vdW-DF2 predicts that CuBa2O2F2 in #139 has a conventional cell volume (Z = 2) of 242.9 Å³.

DFT (PBEsol) gives Ag2Sb2MnSe6 in #15 a conventional cell volume of 997.8 Å³ and a number of formula units Z of 4.

DFT (r2SCAN) predicts that Co2PdSi2 in P4/mbm has a conventional cell volume of 115.5 Å³ and a number of formula units Z of 2.

DFT (r2SCAN) predicts that BaLaScOsSiO3 in Pbcm has a conventional cell volume (Z = 4) of 551.0 Å³.

DFT (r2SCAN) predicts that NbP in #109 has a conventional cell volume (Z = 4) of 127.5 Å³.

hybrid DFT (HSE06) gives Rh2Pt in #164 a conventional cell volume (3 atoms) of 42.21 Å³.

DFT (PBEsol) gives PbPdS in #29 a conventional cell volume (12 atoms) of 241.7 Å³.

r2SCAN+rVV10 predicts that Bi2PdBa4Sb2 in #12 has a conventional cell volume (Z = 2) of 672.5 Å³.